Simulation summary

Task: estimate the r²SCAN+rVV10 result for tetragonal lead(IV) sulfide (space group I4/mcm).
Answer: unit cell volume (12 atoms) 280.9 Å³

Q: What does PBE+D4 give for monoclinic copper indium telluride (space group C2/m)?
A: The unit cell volume (8 atoms) is 196.1 Å³.